Compound & Symmetry & Method & Result \\
\hline
Cs$_2$Na$_3$AgF$_6$ & C2 & r2SCAN meta-GGA & lowest optical phonon at the zone centre (negative if imaginary) 45.96 cm⁻¹; mean electronic relative permittivity 2.242; long-wavelength refractive index (mean over directions) 1.497 \\
Zr$_2$In & I4/mmm & DFT-LDA & lowest optical phonon at the zone centre (negative if imaginary) 104.9 cm⁻¹ \\